bismuth niobate (P213, No. 198) was studied in r2SCAN, where its net magnetization equals 0.00 μ_B/atom.
Ba3Hf2O7 (barium hafnium oxide) (I4/mmm, No. 139) was studied in HSE06+BSE, where its binding energy of the first direct exciton equals 0.495 eV, its energy of the first bright exciton equals 4.832 eV and its refractive index at λ = 589 nm from the Bethe–Salpeter equation equals 2.059.